DFT results

compound, symmetry, theory, remark, result
ZnZrNb2O8, P2, r²SCAN, signs depend on the cell's orientation, piezoelectric stress coefficient (e14) -0.36 C/m²; piezoelectric stress coefficient (e16) -1.03 C/m²; piezoelectric stress coefficient (e21) -0.48 C/m²; piezoelectric stress coefficient (e22) -0.72 C/m²; piezoelectric stress coefficient (e23) -0.45 C/m²; piezoelectric stress coefficient (e25) -0.86 C/m²
FeIn2AlO6, R3, r2SCAN+U and HSE06, signs depend on the cell's orientation, piezoelectric stress coefficient (e11) 0.07 C/m²; piezoelectric stress coefficient (e14) -0.04 C/m²; piezoelectric stress coefficient (e15) -0.50 C/m²; piezoelectric stress coefficient (e22) -0.09 C/m²; piezoelectric stress coefficient (e31) -0.72 C/m²; piezoelectric stress coefficient (e33) -2.18 C/m²
hexagonal BaBr2, P-62m, r2SCAN+rVV10 and r2SCAN, signs depend on the cell's orientation, piezoelectric stress coefficient (e11) -0.41 C/m²
Eu3GaO6, Cmc21, r2SCAN and HSE06, signs depend on the cell's orientation, piezoelectric stress coefficient (e15) 0.05 C/m²; piezoelectric stress coefficient (e24) 0.17 C/m²; piezoelectric stress coefficient (e31) -0.19 C/m²; piezoelectric stress coefficient (e32) -0.25 C/m²; piezoelectric stress coefficient (e33) 0.05 C/m²
ZnTiN2, I-42d, r²SCAN, signs depend on the cell's orientation, piezoelectric stress coefficient (e14) -0.06 C/m²; piezoelectric stress coefficient (e36) -0.32 C/m²
Ag2ZnSiTe4, I-4, r2SCAN+rVV10 and r2SCAN, signs depend on the cell's orientation, piezoelectric stress coefficient (e14) 0.15 C/m²; piezoelectric stress coefficient (e15) 0.00 C/m²; piezoelectric stress coefficient (e31) -0.03 C/m²; piezoelectric stress coefficient (e36) -0.03 C/m²
LiH2PO3, Pna21, r²SCAN, signs depend on the cell's orientation, piezoelectric stress coefficient (e15) -0.06 C/m²; piezoelectric stress coefficient (e24) -0.03 C/m²; piezoelectric stress coefficient (e31) -0.12 C/m²; piezoelectric stress coefficient (e32) -0.18 C/m²; piezoelectric stress coefficient (e33) 0.06 C/m²
YRhTe, F-43m, r²SCAN, signs depend on the cell's orientation, piezoelectric stress coefficient (e14) 0.11 C/m²
Cu2B2Se3S, C2, r²SCAN, signs depend on the cell's orientation, piezoelectric stress coefficient (e14) -0.20 C/m²; piezoelectric stress coefficient (e16) 0.11 C/m²; piezoelectric stress coefficient (e21) 0.04 C/m²; piezoelectric stress coefficient (e22) 0.05 C/m²; piezoelectric stress coefficient (e23) 0.05 C/m²; piezoelectric stress coefficient (e25) -0.05 C/m²
BaAg2SiSe2S2, C2, r2SCAN+rVV10 and r2SCAN, signs depend on the cell's orientation, piezoelectric stress coefficient (e14) -0.04 C/m²; piezoelectric stress coefficient (e16) 0.03 C/m²; piezoelectric stress coefficient (e21) 0.09 C/m²; piezoelectric stress coefficient (e22) 0.00 C/m²; piezoelectric stress coefficient (e23) -0.17 C/m²; piezoelectric stress coefficient (e25) -0.13 C/m²
8H-silicon carbide, -, r²SCAN, signs depend on the cell's orientation, piezoelectric stress coefficient (e15) 0.03 C/m²; piezoelectric stress coefficient (e31) 0.01 C/m²; piezoelectric stress coefficient (e33) 0.01 C/m²
Ag7PS6, P213, r²SCAN, signs depend on the cell's orientation, piezoelectric stress coefficient (e14) 0.29 C/m²
Hg4OF6, P63mc, r²SCAN, signs depend on the cell's orientation, piezoelectric stress coefficient (e15) 0.31 C/m²; piezoelectric stress coefficient (e31) 0.35 C/m²; piezoelectric stress coefficient (e33) 0.00 C/m²
Cu3VTe2Se2, Cmm2, r²SCAN, signs depend on the cell's orientation, piezoelectric stress coefficient (e15) 0.14 C/m²; piezoelectric stress coefficient (e24) -0.17 C/m²; piezoelectric stress coefficient (e31) 0.03 C/m²; piezoelectric stress coefficient (e32) -0.19 C/m²; piezoelectric stress coefficient (e33) 0.00 C/m²
TeOF2, P21, r2SCAN+rVV10 and r2SCAN, signs depend on the cell's orientation, piezoelectric stress coefficient (e34) 0.22 C/m²; piezoelectric stress coefficient (e36) -0.06 C/m²
zincblende manganese telluride, -, r2SCAN+rVV10 and PBEsol+U, signs depend on the cell's orientation, piezoelectric stress coefficient (e14) 0.03 C/m²
SrCuF4, Cmc21, r2SCAN and HSE06, signs depend on the cell's orientation, piezoelectric stress coefficient (e15) -0.05 C/m²; piezoelectric stress coefficient (e24) 0.47 C/m²; piezoelectric stress coefficient (e31) 0.08 C/m²; piezoelectric stress coefficient (e32) 0.07 C/m²; piezoelectric stress coefficient (e33) -0.20 C/m²
Sn2SeS, Pmn21, r2SCAN+rVV10 and r2SCAN, signs depend on the cell's orientation, piezoelectric stress coefficient (e15) -0.30 C/m²; piezoelectric stress coefficient (e24) -0.02 C/m²; piezoelectric stress coefficient (e31) -0.12 C/m²; piezoelectric stress coefficient (e32) 0.22 C/m²; piezoelectric stress coefficient (e33) -0.28 C/m²
MgTi4O8, P1, r2SCAN+U and HSE06, signs depend on the cell's orientation, piezoelectric stress coefficient (e31) 0.09 C/m²; piezoelectric stress coefficient (e32) 0.08 C/m²; piezoelectric stress coefficient (e33) -0.08 C/m²; piezoelectric stress coefficient (e34) 0.14 C/m²; piezoelectric stress coefficient (e35) -0.25 C/m²; piezoelectric stress coefficient (e36) -0.11 C/m²
CuGa5S8, P-42m, r²SCAN, signs depend on the cell's orientation, piezoelectric stress coefficient (e14) -0.12 C/m²; piezoelectric stress coefficient (e36) -0.06 C/m²
CaFe2Ti2(PO4)6, R3, r2SCAN+U and HSE06, signs depend on the cell's orientation, piezoelectric stress coefficient (e11) 0.07 C/m²; piezoelectric stress coefficient (e14) -0.48 C/m²; piezoelectric stress coefficient (e15) 0.14 C/m²; piezoelectric stress coefficient (e22) -0.16 C/m²; piezoelectric stress coefficient (e31) -0.19 C/m²; piezoelectric stress coefficient (e33) -0.05 C/m²
Fe2SeS3, Pm, r²SCAN, signs depend on the cell's orientation, piezoelectric stress coefficient (e31) 0.02 C/m²; piezoelectric stress coefficient (e32) -0.01 C/m²; piezoelectric stress coefficient (e33) -0.18 C/m²; piezoelectric stress coefficient (e35) 0.06 C/m²
BaGa2O3S, Imm2, r²SCAN, signs depend on the cell's orientation, piezoelectric stress coefficient (e15) -0.01 C/m²; piezoelectric stress coefficient (e24) -0.17 C/m²; piezoelectric stress coefficient (e31) -0.32 C/m²; piezoelectric stress coefficient (e32) -0.06 C/m²; piezoelectric stress coefficient (e33) 0.25 C/m²
BaAgAs, P-6m2, r2SCAN+rVV10 and r2SCAN, signs depend on the cell's orientation, piezoelectric stress coefficient (e22) -0.04 C/m²
Mg2CdSeS2, Cmc21, r2SCAN+rVV10 and r2SCAN, signs depend on the cell's orientation, piezoelectric stress coefficient (e15) -0.20 C/m²; piezoelectric stress coefficient (e24) -0.21 C/m²; piezoelectric stress coefficient (e31) -0.23 C/m²; piezoelectric stress coefficient (e32) -0.23 C/m²; piezoelectric stress coefficient (e33) 0.52 C/m²
RBBF (RbBe2(BO3)F2), R32, r²SCAN, signs depend on the cell's orientation, piezoelectric stress coefficient (e11) 0.01 C/m²; piezoelectric stress coefficient (e14) -0.03 C/m²
Na3Ca3InP4, P63mc, r²SCAN, signs depend on the cell's orientation, piezoelectric stress coefficient (e15) 0.13 C/m²; piezoelectric stress coefficient (e31) 0.31 C/m²; piezoelectric stress coefficient (e33) -0.39 C/m²
LiAlSi2O6·H2O, P1, r²SCAN, signs depend on the cell's orientation, piezoelectric stress coefficient (e11) 0.29 C/m²; piezoelectric stress coefficient (e12) -0.05 C/m²; piezoelectric stress coefficient (e13) -0.09 C/m²; piezoelectric stress coefficient (e14) 0.08 C/m²; piezoelectric stress coefficient (e15) -0.03 C/m²; piezoelectric stress coefficient (e16) -0.03 C/m²
Rb5Fe3O6, I-42d, r2SCAN+U and HSE06, signs depend on the cell's orientation, piezoelectric stress coefficient (e14) -0.01 C/m²; piezoelectric stress coefficient (e36) 0.10 C/m²
Bi2MnPdO6, R3, r2SCAN+U and HSE06, signs depend on the cell's orientation, piezoelectric stress coefficient (e11) -0.44 C/m²; piezoelectric stress coefficient (e14) 0.01 C/m²; piezoelectric stress coefficient (e15) 1.72 C/m²; piezoelectric stress coefficient (e22) 1.28 C/m²; piezoelectric stress coefficient (e31) 1.81 C/m²; piezoelectric stress coefficient (e33) 2.51 C/m²
NaLaCoWO6, P21, r2SCAN+U and HSE06, signs depend on the cell's orientation, piezoelectric stress coefficient (e14) -0.10 C/m²; piezoelectric stress coefficient (e16) -0.08 C/m²; piezoelectric stress coefficient (e21) -0.14 C/m²; piezoelectric stress coefficient (e22) -0.68 C/m²; piezoelectric stress coefficient (e23) -0.66 C/m²; piezoelectric stress coefficient (e25) 0.11 C/m²
ScGa3N4, Cm, r²SCAN, signs depend on the cell's orientation, piezoelectric stress coefficient (e31) -0.53 C/m²; piezoelectric stress coefficient (e32) 0.23 C/m²; piezoelectric stress coefficient (e33) 0.15 C/m²; piezoelectric stress coefficient (e35) -0.12 C/m²